Simulation summary

KB₅O₇(OH)₂·H₂O in P2₁/c was studied in r2SCAN+rVV10, where its m*_DOS,h equals 11 mₑ, its N_v at room temperature equals 8.8e+20 cm^-3 and its splitting of the top two valence bands equals 0.00 eV.
LiBrO3 in P21 was studied in r2SCAN+rVV10, where its m*_DOS,h equals 5.1 mₑ, its N_v at room temperature equals 2.9e+20 cm^-3 and its splitting of the top two valence bands equals 0.15 eV.
C₁₈H₂₆Lu₂N₂O₂₀ in P1̄ was studied in r2SCAN+rVV10, where its m*_DOS,h equals 13 mₑ, its N_v at room temperature equals 1.2e+21 cm^-3 and its splitting of the top two valence bands equals 0.00 eV.
Within r2SCAN+rVV10, I₆NpTl in C2/m is found to have a m*_DOS,h of 1.8 mₑ, a N_v at room temperature of 6.1e+19 cm^-3 and a spacing between the uppermost valence band and the next one of like spin of 0.00 eV.
GePTe in Pnna was studied in r2SCAN+rVV10, where its m*_DOS,h equals 2.2 mₑ, its N_v at room temperature equals 8.4e+19 cm^-3 and its splitting of the top two valence bands equals 0.00 eV.
Within r2SCAN+U+rVV10, Br₃LiMn in P2₁/m is found to have a m*_DOS,h of 2.8 mₑ, a N_v at room temperature of 1.2e+20 cm^-3 and a spacing between the uppermost valence band and the next one of like spin of 0.15 eV.
LiPbRbS₂ in C2/m was studied in r2SCAN+rVV10, where its m*_DOS,h equals 4.9 mₑ, its N_v at room temperature equals 2.7e+20 cm^-3 and its splitting of the top two valence bands equals 0.21 eV.
C₆H₈Li₂O₄ in P1̄ was studied in r2SCAN+rVV10, where its m*_DOS,h equals 10 mₑ, its N_v at room temperature equals 8.4e+20 cm^-3 and its splitting of the top two valence bands equals 0.01 eV.
molybdenum trioxide (MoO₃) in Cmcm was studied in r2SCAN+rVV10, where its m*_DOS,h equals 5.8 mₑ, its N_v at room temperature equals 3.5e+20 cm^-3 and its splitting of the top two valence bands equals 0.00 eV.
CsFH₂ in Pmmn was studied in r2SCAN+rVV10, where its m*_DOS,h equals 8.1 mₑ, its N_v at room temperature equals 5.7e+20 cm^-3 and its splitting of the top two valence bands equals 0.00 eV.
Within r2SCAN+rVV10, NbO2Br in Pnma is found to have a m*_DOS,h of 3.5 mₑ, a N_v at room temperature of 1.7e+20 cm^-3 and a splitting of the top two valence bands of 0.00 eV.
thallium fluoride (TlF) in Pbcm was studied in r2SCAN+rVV10, where its m*_DOS,h equals 5.1 mₑ, its N_v at room temperature equals 2.9e+20 cm^-3 and its splitting of the top two valence bands equals 0.00 eV.
C₂H₆ClCuSe in P2₁/c was studied in r2SCAN+rVV10, where its m*_DOS,h equals 14 mₑ, its N_v at room temperature equals 1.3e+21 cm^-3 and its splitting of the top two valence bands equals 0.00 eV.
FeTaTe2 in Cm was studied in r2SCAN+rVV10, where its m*_DOS,h equals 3.7 mₑ, its N_v at room temperature equals 1.7e+20 cm^-3 and its spacing between the uppermost valence band and the next one of like spin equals 0.17 eV.
SnGeSe2 in Pmc21 was studied in r2SCAN+rVV10, where its m*_DOS,h equals 1.3 mₑ, its N_v at room temperature equals 3.9e+19 cm^-3 and its splitting of the top two valence bands equals 0.09 eV.
Within r2SCAN+rVV10, C₁₂H₁₂NaO₁₂Yb in C222₁ is found to have a m*_DOS,h of 5.6 mₑ, a N_v at room temperature of 3.3e+20 cm^-3, a spacing between the uppermost valence band and the next one of like spin of 0.25 eV and a depth of the opposite-spin valence-band top below the VBM of 0.00 eV.
BrCuS₂ in P2₁/c was studied in r2SCAN+rVV10, where its m*_DOS,h equals 3.0 mₑ, its N_v at room temperature equals 1.3e+20 cm^-3 and its splitting of the top two valence bands equals 0.00 eV.